Computed values

| compound | system | functional | remark | result |
|---|---|---|---|---|
| β-gallium oxide | Zn_Ga–S_O complex | HSE06 | - | metastable transition level above valence band (+1/0) 2.23 eV; metastable transition level below conduction band (+1/0) 1.95 eV; metastable transition level above valence band (0/-1) 1.70 eV; metastable transition level below conduction band (0/-1) 2.49 eV |
| α-quartz silica | S_O–Ge_Si complex | r2SCAN | Ge_Si–S_O(+3) may not be converged; the host may rearrange around Ge_Si–S_O(+3) | metastable transition level above valence band (+3/+2) -0.27 eV |